DFT results

- orthorhombic SnCs2As2 (Ibam): r2SCAN+rVV10 average Bader charge of Cs 0.74 e, average Bader charge of Sn 0.70 e, average Bader charge of As -1.09 e
- triclinic C28H34 (P-1): r2SCAN+rVV10 average Bader charge of C -0.02 e, average Bader charge of H 0.02 e
- tetragonal RuCr4Nb5 (P4/mmm): DFT (r2SCAN) average Bader charge of Nb 0.51 e, average Bader charge of Cr -0.33 e, average Bader charge of Ru -1.21 e
- orthorhombic RhMo3Ta4 (Pmmm): DFT (r2SCAN) average Bader charge of Ta 0.77 e, average Bader charge of Mo -0.56 e, average Bader charge of Rh -1.37 e
- orthorhombic PtRhV (Cmcm): DFT (r2SCAN) average Bader charge of V 1.25 e, average Bader charge of Rh -0.39 e, average Bader charge of Pt -0.86 e
- tetragonal Pd4Sc3Y (P4/mmm): DFT (r2SCAN) average Bader charge of Y 1.65 e, average Bader charge of Sc 1.59 e, average Bader charge of Pd -1.61 e
- orthorhombic CuPt3La4 (Pmm2): DFT (r2SCAN) average Bader charge of La 1.44 e, average Bader charge of Pt -1.60 e, average Bader charge of Cu -0.94 e
- Sc8Ti (I4/mmm): DFT (r2SCAN) average Bader charge of Ti -2.30 e
- hexagonal Ga2ZnZr6 (P-62m): DFT (r2SCAN) average Bader charge of Zr 0.89 e, average Bader charge of Zn -1.83 e, average Bader charge of Ga -1.75 e
- La5Rh2O12 (C2/m): DFT (r2SCAN) average Bader charge of La 2.16 e, average Bader charge of Rh 1.70 e, average Bader charge of O -1.18 e
- orthorhombic Ir3Fe (Pmmn): DFT (r2SCAN) average Bader charge of Fe 0.84 e, average Bader charge of Ir -0.28 e
- ScZnSn (P63/mmc): DFT (r2SCAN) average Bader charge of Sc 1.36 e, average Bader charge of Zn -0.34 e, average Bader charge of Sn -1.02 e